Calculated properties

1. ZnHfN2 (space group I-42d): r2SCAN (remark: signs depend on the cell's orientation) Pockels coefficient (r63) -3.45 pm/V, Pockels coefficient (r41) -3.14 pm/V
2. SrGaPO (space group P63mc): r2SCAN (remark: signs depend on the cell's orientation) Pockels coefficient (r33) 2.12 pm/V, Pockels coefficient (r51) 0.72 pm/V, Pockels coefficient (r13) 0.70 pm/V